First-principles data

Q: What does r2SCAN meta-GGA give for SrSc4Si5O17 [P21/m]?
A: The conduction-band effective mass at 4° from the a axis is 2.6 m_0 and the effective electron mass at 4° to the ab-plane normal is 4.8 m_0.

Q: What does SCAN give for Mg3Ga [Pm-3m]?
A: The formation enthalpy is -0.10 eV atom⁻¹.

Task: estimate the MACE-MPA-0 (machine-learned potential) result for L10 CoPt [P4/mmm] (+2.4% uniaxial strain along [110]).
Answer: lowest optical phonon frequency at Γ (imaginary shown as negative) 137.2 cm^-1

Task: estimate the evGW0 result for ottemannite Sn2S3 [Pnma].
Answer: calculated band-gap energy 1.56 eV
Measurements on Sn2S3 (Pnma) find a band gap of 1.09 eV.

Q: What does r2SCAN meta-GGA give for CuAg4S2 [R-3m]?
A: The atomic volume is 18.3 Å³/atom.

Q: What does DFT (PBEsol) give for NaLuBi2O6 [R3] (remark: doubtful)?
A: The average high-frequency dielectric constant is 7.120 and the mean long-wavelength refractive index is 2.668.

Q: What does r2SCAN meta-GGA give for Fe2CuGe [P4/mmm]?
A: The atomic volume is 12.3 Å³/atom.

Task: estimate the r2SCAN meta-GGA result for LaYInGa [P4mm].
Answer: bare conduction-electron plasma energy E_p 3.64 eV, lowest unscreened intraband plasma energy over electric-field directions 3.10 eV, lowest bulk plasmon energy 11.04 eV, LSPR quality factor −ε′/ε″ (λ = 633 nm) 0.15, absorptance averaged over the solar spectrum in the opaque limit 39 % and VLT (10 nm film) 19 %

Task: estimate the HSEsol result for HfV2C2 [R-3m].
Answer: calculated band-gap energy 0.00 eV

Task: estimate the r2SCAN+rVV10 result for BPI3Br3 [Pnma].
Answer: average partial charge on boron by Bader partitioning 1.43 e, average partial charge on phosphorus by Bader partitioning 0.14 e, average partial charge on iodine by Bader partitioning 0.03 e and average partial charge on bromine by Bader partitioning -0.55 e

Task: estimate the r2SCAN meta-GGA result for Y4RuPd3 [P4/mmm].
Answer: V_zz(Ru) 3.78 ×10²¹ V/m², quadrupole asymmetry parameter for ruthenium 0.00, Ru NQCC (absolute value) 42.1 MHz and highest pure quadrupole resonance frequency of ruthenium 12.6 MHz

Q: What does r2SCAN+rVV10 give for C9H25IN3NaO [C2/m]?
A: The formation energy relative to the convex hull is 106 meV atom⁻¹, the cohesive energy (E_coh) is 3.96 eV atom⁻¹, the ρ_calc is 1.54 g/cm^3 and the formation energy with SOC is -0.272 eV atom⁻¹.

Task: estimate the r2SCAN meta-GGA result for Ti8CoNi3 [P4/mmm].
Answer: mean Co Bader volume 17.8 Å³ and mean Ni Bader volume 17.7 Å³

Task: estimate the r2SCAN meta-GGA result for the 193Ir Mössbauer spectrum of La5IrSi2 [Pnma].
Answer: Ir Mössbauer isomer shift with respect to iridium metal 3.06 mm/s

Task: estimate the r2SCAN+U result for MgNiSiO4 [Pnma] (at 300 K).
Answer: third-order anharmonic force in classically sampled thermal configurations as a percent of the harmonic force 13, four-phonon scattering as a percentage of all scattering of heat-carrying phonons 3 and wave-like tunneling share of κ_L in percent 4

Task: estimate the PET-OMat-S (machine-learned potential) result for NaAsS2 [R-3m].
Answer: second-order elastic constant C44 25.92 GPa, ν_VRH 0.247, polycrystalline longitudinal elastic wave velocity v_l 5.249 km/s, v_t (polycrystal) 3.043 km/s and Θ_D (elastic) 366.9 K

Q: What does r2SCAN meta-GGA give for La2ScPd3Ge4 [P-4m2]?
A: The formation enthalpy is -0.91 eV atom⁻¹.

Task: estimate the r2SCAN meta-GGA result for NiPdAs [P-62m].
Answer: Drude plasma energy 4.0 eV, r.m.s. band velocity at the Fermi level 0.37 ×10⁶ m/s, total density of states at E_F (spin up + spin down) 0.63 per eV per atom, EPC constant λ 0.51, electron–phonon transport coupling constant λ_tr 0.56 and λ_tr-weighted median phonon energy 11 meV

Q: What does r2SCAN+rVV10 give for (NH3OH)C3H2O2N9 [P1]?
A: The energy offset between the first and second valence bands is 0.88 eV.

Q: What does r2SCAN+rVV10 give for MgYNO [P4/mmm]?
A: The atomic volume is 12.6 Å³/atom.

Q: What does r2SCAN+rVV10 give for KAgZnBr4 [P21/m]?
A: The atomic volume is 28.8 Å³/atom.

Q: What does r2SCAN with HSE06 band edges give for phosphorus substituting for nitrogen (P_N) in In2(CN2)3 [R-3c] (in equilibrium with the phases into which the crystal would decompose) (remark: further charges may be stable)?
A: The E_form (E_F at midgap) is 3.37 eV.

Task: estimate the r2SCAN meta-GGA result for Ho2Cu2In [P4/mbm].
Answer: In 5p orbital occupancy per atom 2.5 and centre of gravity of the occupied In 5p states with respect to the Fermi energy -2.20 eV

Q: What does r2SCAN+rVV10 with HSE06 band edges give for a hydrogen interstitial defect (H_i) in Ag2SnSe3 [Imm2] (in the growth that favours it most)?
A: The E_form (E_F at midgap) is 1.05 eV.

Q: What does r2SCAN+rVV10 give for Pm-3m ZrRh3(110) on Pm-3m FeCo(110)?
A: The interfacial work of separation is 4.69 J/m², the shortest interfacial contact distance is 2.44 angstrom and the contact potential difference Φ(ZrRh3) − Φ(FeCo) is -0.53 eV.

Task: estimate the N12 result for BaSrTl4O4 [P2/m].
Answer: calculated band-gap energy 1.42 eV

Q: What does r2SCAN+rVV10 give for the Pt(100) (Fm-3m)/CuS2(100) (Pa-3) interface?
A: The interfacial work of separation is 2.23 J/m², the shortest interfacial contact distance is 2.21 angstrom and the contact potential difference Φ(Pt) − Φ(CuS2) is 0.55 eV.

Task: estimate the r2SCAN meta-GGA result for LaSc2Ni9 [P63/mmc].
Answer: magnetic moment at the La site -0.04 μ_B and magnetic moment at the Sc site -0.07 μ_B

Task: estimate the DFT (PBEsol) result for the CaCu2O3 (1 0 0) surface [Pmmn] (6.1 Å film).
Answer: WF 4.00 eV

Task: estimate the r2SCAN+rVV10 result for Rb6Br5 [C2/m].
Answer: ħω_p 0.17 eV, √⟨v_F²⟩ 1.41 ×10⁵ m/s, ω_p,min 0.17 eV, highest plasma frequency ω_p in any direction 0.18 eV and transport spin polarization P_t -72 %

Task: estimate the r2SCANh result for Sc2MoO6 [P42/mnm].
Answer: calculated E_g^dir 2.93 eV, calculated band gap in the presence of spin-orbit coupling 2.91 eV, ρ_calc 4.49 g/cm^3 and formation energy with respect to competing phases 56 meV atom⁻¹

Q: What does r2SCAN meta-GGA give for Mg4RhPt3 [I4/mmm]?
A: The shear modulus is 57.3 GPa, the Young's modulus of elasticity is 150 GPa, the Poisson ratio is 0.31, the ρ_calc is 10.8 g/cm^3, the hydrostatic bulk modulus is 134 GPa and the universal anisotropy index (5G_V/G_R + K_V/K_R − 6) is 1.9.